DFT results

With r²SCAN, we obtain for Ag₂TiIn (space group #225) a shear modulus G of 24.2 GPa, an elastic modulus (E) of 67.3 GPa, a Poisson coefficient of 0.39, a calculated density of 8.68 g/cm³, a hydrostatic bulk modulus of 103 GPa and a universal anisotropy of 36.
Calculations on NASICON-type silver titanium phosphate with r²SCAN yield a shear modulus G of 57.6 GPa, an elastic modulus (E) of 152 GPa, a Poisson coefficient of 0.32, a calculated density of 3.49 g/cm³, a hydrostatic bulk modulus of 139 GPa and a universal anisotropy of 0.19.